wurtzite AlN, calcium substitutional on aluminum adjacent to an aluminum vacancy defect | HSE06 (remark: the host may rearrange around Ca_Al–v_Al(-1); Ca_Al–v_Al can rearrange into a lower defect) | transition level above valence band (-1/-2): 2.51 eV | transition level below conduction band (-1/-2): 3.08 eV
Sr2BiSe4 in Pbam | r2SCAN+rVV10 | mean interband ε2 from 800 to 2500 nm: 8.2
SnSe(100) [Pnma] deposited on zircon-type YVO4(110) | r2SCAN+rVV10 with HSE06 band edges | valence offset (film less substrate): 3.88 eV | conduction offset (film less substrate): 0.407 eV
Mg3PtAg2 in P-3m1 | r2SCAN | states at Fermi level with spin-orbit coupling: 0.31 per eV per atom
O'3-NaNiO2 in No. 12, for T = 300 K | r2SCAN+U | lattice thermal conductivity within one 100 nm grain (a): 9.8 W/(m K) | lattice thermal conductivity within one 100 nm grain (b): 24 W/(m K) | lattice thermal conductivity within one 100 nm grain (c): 5.7 W/(m K)
Cr3MgSe8V in No. 160, at the lattice parameters of MgCr3VS8 | PBEsol+DMFT | largest lasting moment of a d shell in the paramagnet: 3.009 μB | largest instantaneous moment of a d shell: 3.265 μB
LaScMoO6 in P312 | r2SCAN (remark: signs depend on the cell's orientation) | electrons' part of the Pockels coefficient (r22): 0.45 pm/V | electrons' part of the Pockels coefficient (r41): 0.00 pm/V
Re(10-10) contact to monolayer GaTe | r2SCAN+rVV10 (remark: the sheet didn't stay whole) | unrelaxed work of separation: 1.927 J/m² | spacing: 2.279 Å | work function of the contact: 4.867 eV | change of vacuum level on adding the sheet: -0.416 eV
ZnC4H2O4·2H2O in No. 14 | r2SCAN+rVV10 | work of adhesion to Ag(111) by r2SCAN+rVV10: 0.33 J/m² | energy of the interface with Ag(111) by r2SCAN+rVV10: 1.10 J/m² | wetting ratio with Ag(111) by r2SCAN+rVV10: 0.14
Ba3NiO9Ta2 in No. 164 | r2SCAN+U | net moment: 0.0 μB/atom
AlCuHf2 in No. 38 | r2SCAN | electrons per atom (filled shells, Hf 5d): 3.1 | band centre from the Fermi level (filled shells, Hf 5d): -1.76 eV | electrons per atom (filled shells, Cu 3d): 9.6 | band centre from the Fermi level (filled shells, Cu 3d): -3.45 eV | electrons per atom (filled shells, Al 3p): 2.5 | band centre from the Fermi level (filled shells, Al 3p): -2.61 eV
Lu2Y in P6/mmm | r2SCAN | density: 7.93 g/cm³ | energy above competing phases: 95 meV/atom | cohesive energy: 4.16 eV/atom | states at Fermi level: 1.03 per eV per atom
wurtzite GaN in P63mc, C on N's site next to Li on Ga's site | HSE06 (remark: C_N–Li_Ga can rearrange into a lower defect) | binding energy (positive if they attract) (C_N(+1) + Li_Ga(0) → C_N–Li_Ga(+1)): 3.13 eV | binding energy (positive if they attract) (C_N(-1) + Li_Ga(-1) → C_N–Li_Ga(-2)): 0.33 eV
FeReAu2Ga4 in P2/m, 2 + 2 superlattice | PBEsol | calculated band gap: 0.0 eV
monoclinic O7Pr2Ti2 | r2SCAN shifted to the HSE06 gap (remark: 4f levels left out) | onset of direct absorption at 1 per μm: 4.63 eV | calculated onset above band gap: 0.12 eV | onset of direct absorption at 10 per μm: 5.06 eV | direct absorption at 589 nm: 0.00 per μm | efficiency of an ideal solar cell 0.5 μm thick by direct absorption: 0.0 %
RhAsS in Pca21 | r2SCAN | largest Pockels coefficient: 0.36 pm/V | largest n3r: 24.1 pm/V | largest n3r over the permittivity along the field: 1.23 pm/V
C10H4I2 in No. 14 | r2SCAN+rVV10 | mean Bader charge (C): -0.11 e | mean Bader charge (I): 0.40 e
gamma-Cu2O7V2, for T = 600 K | r2SCAN | frequency below which heat is carried in 100 nm grains (50%): 57 cm-1 | frequency below which heat is carried in 100 nm grains (90%): 331 cm-1
CdInSi2Sr4 in No. 25, 1/1 superlattice | WC | calculated band gap: 0.0 eV
AsBiSc2 in No. 166 | r2SCAN | states at Fermi level with spin-orbit coupling: 0.21 per eV per atom
NTa2Zr in No. 129, (001) slab, ZrN termination above Ta | r2SCAN | work function: 2.9 eV
AlCuFeTi in No. 216 | r2SCAN | states at the Fermi level per eV per atom of its element (Ti 3d): 1.16 | states at the Fermi level per eV per atom of its element (Fe 3d): 0.47 | states at the Fermi level per eV per atom of its element (Cu 3d): 0.22 | states at the Fermi level per eV per atom of its element (Al 3p): 0.31
Ga2S2Se in No. 44 | r2SCAN | energy of formation: -0.8 eV/atom
Cs2Bi2US6 in C2/m | r2SCAN+rVV10 | sizes of spin moments (with spin-orbit coupling, U): 1.77 μB
CuHgO4Pd in No. 74 | HSE06 | calculated least direct gap: 2.00 eV | calculated band gap with spin-orbit coupling: 1.73 eV
B3 AlSb(110) deposited on cubic Ca3SnO(110) | r2SCAN+rVV10 with HSE06 band edges | valence offset (film less substrate): -0.677 eV | conduction offset (film less substrate): 0.637 eV
F6NiSnZn in No. 149 | r2SCAN+U | energy of formation: -2.4 eV/atom
K3La2ScSe6 in No. 12 | r2SCAN+rVV10 | electron mass (along b): 0.65 m_e | electron mass (at 10° from the normal to the bc plane): 0.73 m_e | electron mass (at 10° from c): 0.95 m_e
BTiW in No. 69 | r2SCAN | absorption of a small sphere in water (400 to 700 nm): 11 μm²/μm³ | absorption of a small sphere in water (700 to 1350 nm): 4.6 μm²/μm³
Ba2GeP2 in No. 14 | r2SCAN+rVV10 | lattice thermal conductivity along a at 300 K by the Boltzmann equation in r2SCAN: 2.15 W/(m K) | lattice thermal conductivity along b at 300 K by the Boltzmann equation in r2SCAN: 2.26 W/(m K) | lattice thermal conductivity along c at 300 K by the Boltzmann equation in r2SCAN: 2.39 W/(m K) | free path beyond which half of the heat is carried at 300 K by the Boltzmann equation in r2SCAN: 41.0 nm | mean lattice thermal conductivity with one isotope of each element at 300 K by the Boltzmann equation in r2SCAN: 2.28 W/(m K) | share of the heat-carrying phonons' scattering that is by four-phonon collisions at 300 K by the Boltzmann equation in r2SCAN: 5.3 %
CaLaPtZn in No. 38 | r2SCAN | elastic constant (C44): 21.8 GPa | elastic constant (C55): 28.9 GPa | elastic constant (C66): 29.3 GPa
MnNbS6Ta2 in No. 2 | r2SCAN | shear modulus: 46 GPa | Young's modulus: 111 GPa